Within PBEsol, Al$_{3}$YSi$_{2}$O$_{10}$ (space group #34) is found to have a unit cell volume (Z = 2) of 386.4 Å³ and a volume per atom of 12.08 Å³.
Within MACE-MPA-0 (machine-learned potential), cubic perovskite potassium copper fluoride is found to have a cell volume of 68.47 Å³ and a number of atoms in the cell of 5.
Ru$_{2}$Rh$_{3}$Al$_{5}$ intermetallic (space group #123) was studied in r2SCAN, where its unit cell volume equals 132.0 Å³ and its number of formula units Z equals 1.
Ba4Ta2O9 (space group P63/m) was studied in r2SCANh, where its unit cell volume (30 atoms) equals 529.2 Å³ and its volume per atom equals 17.64 Å³.
radium lutetium niobium oxide (Ra$_{2}$LuNbO$_{6}$) (space group #225) was studied in r2SCAN, where its unit cell volume equals 608.0 Å³, its number of formula units Z equals 4 and its volume per atom equals 15.20 Å³.
Within r2SCAN, Ca$_{2}$Pt$_{2}$Cd intermetallic (space group #71) is found to have a unit cell volume (10 atoms) of 223.8 Å³.
Pt2SeS (space group P-4m2) was studied in r2SCAN+rVV10, where its unit cell volume equals 79.44 Å³ and its number of atoms in the cell equals 4.
Within HSE06, In$_{4}$N$_{3}$P (space group #8) is found to have a conventional cell volume of 283.3 Å³, a number of atoms in the cell of 16 and a volume per atom of 17.71 Å³.